Crystal & Symmetry & Case & Functional & Sommerfeld constant [mJ/(mol K²)] \\
\hline
Pd$_{2}$NiSn & P4/mmm, #123 & - & PBEsol+DMFT & 6.196 \\
FeIr$_{2}$Zn & P4/mmm, #123 & +2% biaxial strain in the (001) plane & PBEsol+DMFT & 36.876 \\
Hf$_{3}$NbC$_{2}$Si$_{2}$ & P3m1, #156 & - & PBEsol+DMFT & 9.432 \\
MnFeB$_{2}$ & Imm2, #44 & - & PBEsol+DMFT & 10.192 \\
TiZn$_{3}$ & P6$_{3}$/mmc, #194 & - & PBEsol+DMFT & 6.136 \\
SrPdSb$_{3}$ & I4mm, #107 & - & PBEsol+DMFT & 4.275 \\
Mo4Ru3Co & I4/mmm & - & PBEsol+DMFT & 24.064 \\
Hf3Pt2NiAl3 & P-62m & +0.8% uniaxial strain along [0001] & PBEsol+DMFT & 5.121 \\
V4IrNi3 & R-3m & - & PBEsol+DMFT & 48.248 \\
Ni$_{3}$CN & Cmcm, #63 & - & PBEsol+DMFT & 6.690 \\
MoAu$_{5}$ & Cmmm, #65 & on the lattice of MoRh5 & PBEsol+DMFT & 25.746 \\
ZrV2S4Se2 & P-3m1 & -1.5% biaxial strain in the (0001) plane & PBEsol+DMFT & 43.569 \\
V$_{6}$Pb$_{2}$O & P$\bar{3}$m1, #164 & - & PBEsol+DMFT & 19.854 \\
TaFe$_{2}$Rh & I4/mmm, #139 & - & PBEsol+DMFT & 46.96 \\
Ni$_{5}$SnSe$_{2}$ & Fmmm, #69 & - & PBEsol+DMFT & 15.096 \\
WMoRh2 & P4/mmm & - & PBEsol+DMFT & 4.952 \\